Formula, Symmetry, Method, Result
W₂ScN₅, Cm, r2SCAN meta-GGA, unit cell volume 2229 Å³; number of formula units Z 20; volume per atom 13.93 Å³
MnFe2PtNi8, P4mm, DFT (PBE), unit cell volume 140.3 Å³; number of formula units Z 1
SnLa₂, P6₃/mmc, r2SCAN meta-GGA, unit cell volume (6 atoms) 193.4 Å³
BePt₈, I4/mmm, r2SCAN meta-GGA, unit cell volume 264.1 Å³; number of atoms in the cell 18
51R-silicon carbide, -, DFT (PBEsol), "unit cell volume (hexagonal axes, 102 atoms) 1056 Å³"
TiFe₄Si₃, P4/mmm, DFT (PBEsol), unit cell volume 85.26 Å³; number of atoms in the cell 8
Hg₂TeS, P4̄m2, PET-OMat-S (machine-learned potential), unit cell volume 127.1 Å³; number of atoms in the cell 4; volume per atom 31.77 Å³
Ti2NiCu, P21/m, EAM (force field), unit cell volume 116.4 Å³; number of atoms in the cell 8; volume per atom 14.55 Å³
Al₄W, Cm, r2SCAN meta-GGA, unit cell volume (30 atoms) 475.5 Å³; volume per atom 15.85 Å³
Nb₄Hf, C2/m, r2SCAN+SOC, unit cell volume (Z = 2) 187.7 Å³; volume per atom 18.77 Å³
CrNaAs, P4/nmm, DFT (PBE), unit cell volume (Z = 2) 114.5 Å³; volume per atom 19.09 Å³
Bi12ZrO20, I23, DFT (PBEsol), unit cell volume (Z = 2) 1056 Å³
Ba6Si2Bi, Immm, r2SCAN meta-GGA, unit cell volume (Z = 4) 1507 Å³
CuSbS₃, P2₁/c, HSE06 hybrid DFT, unit cell volume (Z = 4) 509.4 Å³; volume per atom 25.47 Å³
Al₅NiAgRh, P3m1, MS-PBEl, unit cell volume 122.2 Å³; number of formula units Z 1
Hf2Co12P7, P-6, SevenNet-0 (machine-learned potential), unit cell volume (21 atoms) 243.3 Å³; volume per atom 11.59 Å³
InCuAu₂, I4̄m2, r2SCAN meta-GGA, unit cell volume 135.4 Å³; number of formula units Z 2; volume per atom 16.92 Å³
InSc₄SiC₂, P6̄m2, HSE06 hybrid DFT, unit cell volume 139.3 Å³; number of formula units Z 1
SrAs2O6, P-31m, DFT (PBEsol), unit cell volume (9 atoms) 113.1 Å³
Ir₂ScSi₂, I4/mmm, r2SCAN meta-GGA, unit cell volume (Z = 2) 156.1 Å³
Si6C5Ge, P31m, r2SCAN meta-GGA, unit cell volume 141.1 Å³; number of formula units Z 1
Cu₂Ru, I4/mmm, DFT-LDA, unit cell volume (6 atoms) 70.61 Å³; volume per atom 11.77 Å³
lanthanum pentaphosphate (LaP₅O₁₄), P2₁/c, r2SCAN meta-GGA, unit cell volume 1064 Å³; number of atoms in the cell 80
Ir₂YGe₄, Pnma, r2SCAN meta-GGA, unit cell volume 482.2 Å³; number of atoms in the cell 28
TaNbMo2S7Se, Cm, rev-vdW-DF2, unit cell volume (24 atoms) 453.6 Å³
La6Co2Ni, P-31m, PET-OMat-S (machine-learned potential), unit cell volume 282.5 Å³; number of formula units Z 1
ScZrNi4Ga2, Amm2, DFT (PBEsol), unit cell volume (16 atoms) 225.2 Å³
Al₄MgSr, F4̄3m, HSE12s, unit cell volume (Z = 4) 512.9 Å³
trigonal lithium niobate, -, DFT-LDA, unit cell volume (hexagonal axes) 305.0 Å³; number of formula units Z 6
scandium tantalate (ScTaO₄), Cmmm, rSCAN, unit cell volume (Z = 2) 142.7 Å³
Ni2InBi, Pmn21, DFT (PBEsol), unit cell volume 135.5 Å³; number of atoms in the cell 8
Mn₅GeO₁₂, Cmmm, HSE06 hybrid DFT, unit cell volume (Z = 2) 328.7 Å³